formula & symmetry & theory & remark & result \\
\hline
Ca$_{2}$LaCu$_{6}$ & Imma & r²SCAN, from the optical spectrum & - & ω$_{p}$,intra 3.53 eV \\
a-Fe$_{79}$Co$_{11}$B$_{10}$ (at.%) & - & r2SCAN meta-GGA & a learned potential made the glass & ρ 7.621 g/cm3; average coordination number Z 12.521; mean bond distance 2.527 angstrom; formation energy E$_{f}$ 0.073 eV/atom \\
TlTaWO$_{6}$ & Ima2 & r2SCAN meta-GGA & - & formation energy from the elements -2.46 eV/atom \\
Ba$_{3}$Zr$_{2}$O$_{7}$ & I4/mmm & HSE06 hybrid DFT & - & electronic contribution to the dielectric constant 4.02; refractive index n 2.01; birefringence 0.014; reflectance in the transparent region below the gap 0.112; electronic polarisability 23.1 Å³ per formula unit \\